First-principles data

MgNi (P4/mmm) by LDA -> conventional cell volume 26.04 Å³, number of atoms in the cell 2
Cu2PF (P-1) by r2SCAN+rVV10 -> conventional cell volume 637.4 Å³, number of formula units Z 12, volume per atom 13.28 Å³
2H-LiTaS2 by optB88-vdW -> conventional cell volume (Z = 2) 126.5 Å³, volume per atom 15.82 Å³
BiNbO4 (I41/a) by r2SCAN+rVV10 -> conventional cell volume (24 atoms) 317.3 Å³